First-principles data

r²SCAN gives rhombohedral Al6 In1 Zn12 (No. 166) a unit-cell volume (hexagonal axes, 57 atoms) of 968.4 Å³.
r²SCAN gives LiTiPd6 (P4/mmm) a unit-cell volume (Z = 1) of 116.7 Å³.
DFT-LDA gives monoclinic Br4 Hf1 I2 Ru1 (No. 12) a unit-cell volume (Z = 2) of 461.1 Å³.
r²SCAN predicts that Y2Tc2C3 (C2/m) has a unit-cell volume of 200.3 Å³ and a number of atoms in the cell of 14.
AM05 predicts that cubic Hf1 Mn4 Ti1 (No. 216) has a unit-cell volume of 308.1 Å³ and a number of formula units Z of 4.
r²SCAN gives rhombohedral Cu1 Fe2 I1 O6 (No. 146) (remark: not the ground state) a unit-cell volume (hexagonal axes, 30 atoms) of 345.4 Å³.
r²SCAN predicts that hexagonal N1 Pb1 Sc1 Ti1 (No. 186) has a unit-cell volume of 129.5 Å³ and a number of formula units Z of 2.
r²SCAN gives rhombohedral Pt1 S4 Ta3 Te4 (No. 160) a unit-cell volume (hexagonal axes) of 869.4 Å³ and a number of formula units Z of 3.